| compound | symmetry | system | functional | remark | result | experimental value |
|---|---|---|---|---|---|---|
| D022-TiGa3 | - | - | r2SCAN | - | modulus of rigidity 84.1 GPa; elastic modulus (E) 202 GPa; negative ratio of transverse to axial strain 0.20; D_calc 6.91 g/cm^3; bulk modulus 113 GPa; universal anisotropy index A^U 0.26 | - |
| Ti4AlSb | C2/m | - | r2SCAN | - | DOS(EF) 0.68 per eV per atom | - |
| a-TaNbOx (Ta:Nb = 59:41) | - | - | r²SCAN+rVV10 | a learned potential made the glass; this method failed its lab check; its conductivities tend to be low | 600 K thermal conductivity by the Allen-Feldman (AF) method 0.800 W/(m K) | - |
| RhCo3Ni2Pt6 | I4/mmm | - | PBEsol | - | bulk modulus 257 GPa | - |
| KBO2 | R-3c | - | r2SCAN | - | average frequency weighted by the K partial VDOS 136 cm-1; average frequency weighted by the B partial VDOS 902 cm-1; average frequency weighted by the O partial VDOS 496 cm-1 | - |
| Cu2TiSe3 | C2/m | Nb on Ti's site | r²SCAN with HSE06 band edges | further charges may be stable | no. of unpaired electrons for defect charge +1 0.00; no. of unpaired electrons for defect charge 0 1 | - |
| Au2ZrAl | Pmmn | (012) surface | r2SCAN | - | specific surface energy 1.25 J/m² | - |
| Ag2In2SiS6 | Cc | - | r2SCAN | - | Froehlich coupling parameter of the electron polaron 0.861; electron polaron binding energy Ep 22 meV; conduction-band polaron mass 0.28 m_e; Fröhlich electron-phonon coupling parameter for holes 1.88; polaron binding energy for holes 48 meV; m_pol (holes) 1.6 m_e | - |
| MnNb2O6 | C2/m | - | r²SCAN+U | - | modulus of rigidity 49.7 GPa; elastic modulus (E) 130 GPa; negative ratio of transverse to axial strain 0.31; D_calc 4.88 g/cm^3; bulk modulus 113 GPa; universal anisotropy index A^U 0.74 | MnNb2O6 (columbite, Pbcn): density = 5.316 g/cm³ (X-ray density) |
| LaNiSi | P21/c | - | r2SCAN | - | optical absorption per unit volume of a small spherical particle in water between 400 and 700 nm 17 μm²/μm³; optical absorption per unit volume of a small spherical particle in water between 700 and 1350 nm 5.9 μm²/μm³ | - |
| K2AsBr5 | I4mm | - | r²SCAN+rVV10 | - | hole effective mass mh* in the (001) plane 1.5 m_e; c-axis hole effective mass 47 m_e | - |
| GaCrTi3Se8 | R3m | - | r2SCAN | - | pressure coefficient of the band gap dE_g/dP -17.3 meV/GPa; calculated band-gap deformation potential dE_g/d ln V 0.97 eV; calculated direct band gap deformation potential ∂Eg,dir/∂ln V 0.74 eV; d(log moment)/d(log volume) 0.50; bulk modulus 56.3 GPa | - |